Computed values

Q: What does PET-MAD corrected by r²SCAN, by classical dynamics at 300 K give for zircon-type scandium vanadate (temperature: 1200)?
A: The αL(300 K) from MD with a DFT-corrected MLIP is 8.2 ppm/°C.

Q: What does PET-MAD corrected by r²SCAN, by classical dynamics at 300 K give for SrBeSiO4 (P63) (temperature: 1200)?
A: The αL(300 K) from MD with a DFT-corrected MLIP is 11.8 ppm/°C.